Simulation summary

Formula	Symmetry	Functional	Remark	Result
ScIn2CrO6	#146	B3PW91	other calculations of this phase find no net moment	total spin moment per formula unit 3.0 μB
PdO2	#60	r2SCAN+rVV10	-	total spin moment per formula unit 0.00 μB
InCrO3	R-3	r2SCAN+U	the magnetic order is undecided	total spin moment per formula unit 3.0 μB
GaVO4	P2/c	r2SCAN+U	-	magnetic moment per formula unit 0.00 μB
NaBaAs	#189	r2SCAN	-	total magnetic moment 0.00 μB/formula unit
Cu16Zn8Sn7RuS32	#8	r2SCANh	-	magnetic moment 0.00 μB/formula unit
MnNi3	#139	r2SCAN	not the ground state	magnetic moment per formula unit 5.45 μB
Co8Ag	#139	PBEsol+SOC	another spin order may be lower	magnetic moment 13.39 μB per formula unit
Tl3SeBr	#62	HSE06+D3	-	total magnetic moment 0.00 μB per formula unit
Cs2TlCrF6	#225	r2SCAN+U	the magnetic order is undecided	total spin moment 3.0 μB/formula unit
NpOs2Si2	#139	PBE	-	magnetic moment 3.39 μB per formula unit
KAlSi4Te10	I-4	r2SCAN	-	magnetic moment 0.00 μB per formula unit
CoPd2NiAl4	#107	r2SCAN+rVV10	another spin order may be lower	magnetic moment 1.54 μB per formula unit
GdAu6Si2	P4/mmm	SCAN+rVV10	doubtful: it relaxed to a cell whose proportions differ from the given one's by over 8%; other calculations of this phase find no net moment	total magnetic moment 7.15 μB per formula unit
MnFeSi2	#4	PBEsol	-	magnetic moment 0.90 μB/formula unit
HfTi3C4	#221	r2SCAN	-	total magnetic moment 0.00 μB/formula unit
Cd2MnI2Cl4	C2/m	r2SCAN+rVV10	another spin order may be lower	magnetic moment per formula unit 5.00 μB
ZnRhF5	#15	r2SCAN	-	total magnetic moment per formula unit 0.00 μB
Fe7Co	#225	HISS	another spin order may be lower	total magnetic moment per formula unit 21.12 μB
Mg7Al2O10	P2/m	r2SCANh	-	total magnetic moment 0.00 μB per formula unit
Ni4Au3	#139	r2SCAN	other calculations of this phase find no net moment	net magnetic moment 2.73 μB per formula unit
Nb3C4	#221	r2SCAN	-	magnetic moment 0.00 μB per formula unit
Mn2Fe3	#69	mBEEF	another spin order may be lower	net moment 8.89 μB/formula unit
BaMg6Zn2	#10	vdW-DF-cx	-	total spin moment 0.00 μB/formula unit
TlTaS3	Pnma	r2SCAN+rVV10	-	net magnetic moment 0.00 μB/formula unit
Cs3Bi	#198	PBE	-	total magnetic moment 0.00 μB/formula unit
LiInTiO4	Imma	r2SCAN	-	net magnetic moment 0.00 μB per formula unit
BiI3	#94	PBE	-	total magnetization per formula unit 0.00 μB
BaFe(SO4)2	#2	r2SCAN+U	-	total magnetic moment 0.00 μB per formula unit
GdAlI	#164	r2SCAN+rVV10	-	net moment 7.34 μB/formula unit
LiSiBO4	#1	r2SCAN	-	net moment 0.00 μB/formula unit
inverse Heusler Fe2CoGa	-	HSE06	-	total magnetization per formula unit 7.61 μB